Computed values

| crystal | space group | theory | interband ε_2 at 0.5 eV | interband ε_2 at 0.75 eV | interband ε_2 at 1 eV | interband ε_2 at 1.25 eV | interband ε_2 at 1.5 eV | interband ε_2 at 2 eV |
|---|---|---|---|---|---|---|---|---|
| RhIrPt | I4mm, No. 107 | DFT (r2SCAN) | 170 | 121 | 73 | 54 | 40 | 32 |
| Cu12Al3Si | P4/mmm, No. 123 | DFT (r2SCAN) | 56 | 21 | 10 | 5.2 | 4.0 | 6.4 |